Simulation summary

MnP-type PtGe (Pnma) by DFT (PBEsol) → cell volume (8 atoms) 129.4 Å³
Sn4Ge9C3 (P3m1) by DFT (PBEsol) → cell volume 335.2 Å³, number of formula units Z 1
CaMg2F6 (I4/mmm) by r2SCAN meta-GGA → cell volume 199.6 Å³, number of formula units Z 2
AlOCl (Pca21) by MACE-MPA-0+D3(BJ) (machine-learned potential) → cell volume 243.7 Å³, number of formula units Z 4
Zn3Pt2Ga4 (C2/m) by PET-OMat-S (machine-learned potential) → cell volume (Z = 2) 298.3 Å³
Y2Fe14B (P4_2/mnm) by revPBE → cell volume 926.8 Å³, number of formula units Z 4
Mg5PdPt4 (P4/mmm) by r2SCAN meta-GGA → cell volume 154.8 Å³, number of atoms in the cell 10, volume per atom 15.48 Å³
Tl2RhCl6 (R-3) by r²SCAN+rVV10 → cell volume (hexagonal axes, Z = 3) 657.5 Å³
K3MgMn2F9 (P4/mmm) by PBE+U → cell volume (Z = 1) 221.8 Å³
Na2CrF4 (P2_1/c) by r²SCAN+U → cell volume 177.0 Å³, number of formula units Z 2
Ta5Nb3N6 (C2/m) by r2SCAN meta-GGA → cell volume 330.4 Å³, number of formula units Z 2, volume per atom 11.80 Å³
InReO4 (C2/c) by r2SCAN meta-GGA → cell volume (Z = 4) 421.0 Å³
Pd4GeSi3 (P2_1/m) by DFT (PBEsol) → cell volume 237.8 Å³, number of formula units Z 2
PbEr2I2 (R-3m) by HSE06+D3 → cell volume (hexagonal axes, 15 atoms) 490.7 Å³, volume per atom 32.71 Å³
BaCu2AlS4 (I222) by r2SCAN meta-GGA → cell volume (16 atoms) 355.4 Å³, volume per atom 22.21 Å³
YRuRhAs2 (I-4m2) by vdW-DF2 → cell volume 197.4 Å³, number of atoms in the cell 10
CsNaCrCl6 (P312) by r2SCAN meta-GGA → cell volume 295.0 Å³, number of formula units Z 1
AgPSe4 (P-1) by r²SCAN+rVV10 → cell volume (Z = 2) 340.2 Å³
Ag3Au3Sb2 (R3m) by DFT (PBEsol) → cell volume (hexagonal axes) 455.4 Å³, number of atoms in the cell 24, volume per atom 18.98 Å³
Sr6Si2NH (R-3) by r2SCAN meta-GGA → cell volume (hexagonal axes, Z = 3) 811.8 Å³
TiS (P6_3/mmc) by MACE-MPA-0 (machine-learned potential) → cell volume 59.36 Å³, number of formula units Z 2
ZrPdNiGe (F-43m) by SevenNet-0 (machine-learned potential) → cell volume 255.1 Å³, number of atoms in the cell 16
Mo4CrAlN2 (P-6m2) by MACE-MPA-0 (machine-learned potential) (remark: doubtful: it relaxed to a cell whose proportions differ from the given one's by over 8%) → cell volume (8 atoms) 101.2 Å³, volume per atom 12.65 Å³
Ge4SnSe5 (R-3m) by DFT (PBEsol) → cell volume (hexagonal axes, 30 atoms) 697.2 Å³
InHf4N4 (I4/m) by optB88-vdW → cell volume (Z = 2) 257.9 Å³, volume per atom 14.33 Å³
double perovskite Ba2MgWO6 (Fm-3m) by AM05 → cell volume 528.9 Å³, number of formula units Z 4
Cu2HgSnS2Te2 (Fmm2) by r²SCAN+D3(BJ) → cell volume (Z = 4) 807.4 Å³
AgY3S3TeSe (P-6) by DFT (PBEsol) → cell volume (Z = 1) 325.3 Å³
K4IrS4 (C2/m) by DFT (PBEsol) (remark: not the ground state) → cell volume (Z = 2) 504.4 Å³, volume per atom 28.02 Å³
LiLaW2O8 (I-4) by DFT (PBEsol) → cell volume (24 atoms) 315.9 Å³, volume per atom 13.16 Å³
MgCoGa2 (I4/mmm) by r2SCAN meta-GGA → cell volume (Z = 2) 114.2 Å³
KSnS3 (P-1) by r²SCAN+rVV10 → cell volume 263.0 Å³, number of formula units Z 2